Formula  Space group  Theory  Remark  Result
Hf3Ni4As4  Pm  r²SCAN  -  DOS at EF with SOC 0.14 per eV per atom
Cs2HgTe  Fm-3m  rSCAN  doubtful: it includes the strain energy of another functional's geometry  E_f -0.9 eV/atom
Ba2Sn3Bi2  C2/m  r2SCAN+rVV10  -  ρλ product along the least favorable axis 65.5 ×10⁻¹⁶ Ω m²
MgSbO(PO4)  P-1  r2SCAN+U+rVV10  -  mass per unit volume 4.47 g/cm3